Formula; Symmetry; Method; Remark; Result
AgBaBiS₃; P2₁/m; MACE-MPA-0 (machine-learned potential); -; "unit cell volume 326.0 Å³; number of formula units Z 2; volume per atom 27.16 Å³"
AlB₂Cr₂ MAB phase; -; PBE; -; "cell volume V 94.66 Å³; number of atoms in the cell 10; volume per atom 9.466 Å³"
AgCoIr; I4mm; HSE06; -; "conventional cell volume 88.33 Å³; number of atoms in the cell 6"
O₅PSb; P4/nmm; PBEsol; -; unit cell volume (Z = 2) 161.0 Å³
D019 GaTi₃; P6₃/mmc; HSE12s; -; "cell volume V 129.0 Å³; number of formula units Z 2; volume per atom 16.12 Å³"
FeNi₂O₆Sb; R3; r²SCAN+U; -; unit cell volume (hexagonal axes, Z = 3) 316.5 Å³
Al₄C₅Zr₂; R3̄m; PBEsol; -; "unit-cell volume (hexagonal axes) 392.7 Å³; number of atoms in the cell 33; volume per atom 11.90 Å³"
F₆NaPb₂Tl; P3m1; r²SCAN; -; unit cell volume (Z = 1) 175.9 Å³
AgFSSr; P4/nmm; r²SCAN; -; "conventional cell volume 150.7 Å³; number of atoms in the cell 8"
aluminium monotelluride; C2/m; r²SCAN+rVV10; -; "volume of the unit cell 250.9 Å³; number of formula units Z 4; volume per atom 31.37 Å³"
GeSSe; P3̄m1; PBE+D3(BJ); -; "unit cell volume 124.2 Å³; number of formula units Z 2"
GeMoSi; P4/nmm; r²SCAN; -; "cell volume 85.24 Å³; number of atoms in the cell 6"
PbSSeSn; P6̄m2; r²SCAN+rVV10; -; unit cell volume (Z = 2) 284.5 Å³
YbTe; Fm-3m; r²SCAN; -; volume of the conventional unit cell (Z = 4) 247.1 Å³
Cu3GeTa2NbO11; C2/c; r²SCAN; -; "unit cell volume 800.6 Å³; number of formula units Z 4"
Al₂GeSe; Pmmm; TM; -; unit cell volume (4 atoms) 72.96 Å³
CoAgSn4; P4/mmm; LAK; -; volume of the unit cell (Z = 1) 146.0 Å³
A15 SnZr₃; -; LDA; -; "volume of the conventional unit cell (Z = 2) 169.3 Å³; volume per atom 21.16 Å³"
NaSiH; P21/m; AM05; -; cell volume (6 atoms) 100.7 Å³
NaCrCl3; Pnma; r²SCAN+rVV10; -; "unit-cell volume 421.6 Å³; number of formula units Z 4"
CaNd₃Te₄; R3̄m; r²SCAN; -; "cell volume (hexagonal axes, 24 atoms) 772.3 Å³; volume per atom 32.18 Å³"
Cu₂HfZn; P4/mmm; r²SCAN+SOC; -; cell volume (4 atoms) 59.81 Å³
As₂La₈SSeTe₄; C2/m; PBEsol; -; "conventional cell volume 954.2 Å³; number of atoms in the cell 32"
AsO₅Ta; P4/n; rMS-RPBEl; -; "volume of the conventional unit cell 184.3 Å³; number of formula units Z 2"
AsLi₆P; P4/mmm; PBEsol; -; "unit cell volume 114.6 Å³; number of formula units Z 1"
ordered CdSe₀.₅Te₀.₅; R3̄m; PBE; -; unit cell volume (hexagonal axes, 12 atoms) 316.2 Å³
Ag₂MgSn; I4/mmm; PBE; -; "unit-cell volume 161.3 Å³; number of formula units Z 2"
Ag₂CoNi; P6̄m2; HSE06; doubtful: the cell isn't fully relaxed; "conventional cell volume 122.1 Å³; number of atoms in the cell 8"
BaIn₁₂Se₁₅Sr₈; P31m; r²SCAN+rVV10; -; "unit cell volume 1065 Å³; number of formula units Z 1"
MnPdTe₄; C2/m; r²SCAN+rVV10; -; "cell volume 305.6 Å³; number of atoms in the cell 12"
CdCu; Pm3̄m; r²SCAN; -; "unit cell volume 31.29 Å³; number of formula units Z 1; volume per atom 15.64 Å³"
sodium auride; Fm3̄m; r²SCAN; -; "volume of the conventional unit cell (8 atoms) 207.0 Å³; volume per atom 25.88 Å³"